Compound & Space group & Functional & Result \\
\hline
tetragonal ordered Ca$_{0.5}$Ba$_{0.5}$TiO$_3$ & P4mm, #99 & optB88-vdW & volume of the conventional unit cell 124.1 Å³; number of atoms in the cell 10 \\
cyanospinel mercuric potassium cyanide & - & r2SCANh & volume of the conventional unit cell 2106 Å³; number of formula units Z 8 \\
trigonal magnesia (MgO) & P3m1, #156 & PET-OMat-S (machine-learned potential) & volume of the conventional unit cell (12 atoms) 147.0 Å³ \\
SnHgSe2 & P63mc & vdW-DF2 & volume of the conventional unit cell (Z = 2) 291.2 Å³; volume per atom 36.40 Å³ \\